Simulation summary

When Cd$_{3}$HgS$_{2}$Se$_{2}$ (R3m, no. 160) is calculated with Stillinger-Weber (force field), the unit-cell volume (hexagonal axes) is 631.9 Å³ and the number of formula units Z is 3.